Computed values

1. Cu3Al (100) surface (Pmmn), terminated by Cu3Al over Cu3Al: DFT-r2SCAN outward displacement of the outermost Cu atoms relative to the slab centre -0.01 Å, outward displacement of the outermost Al atoms relative to the slab centre 0.08 Å
2. SrSn2As2 (0001) surface (R-3m), terminated by Sn over As: r2SCAN+rVV10 outward displacement of the outermost Sn atoms relative to the slab centre 0.04 Å
3. Y5PtBi2 (100) surface (Pnma), terminated by Y over Y and 2 Bi: r2SCAN+rVV10 outward displacement of the outermost Y atoms relative to the slab centre -0.17 Å
4. Y4CN (101) surface (Imma), terminated by half a layer of N over 3 Y: DFT-r2SCAN outward displacement of the outermost N atoms relative to the slab centre -0.55 Å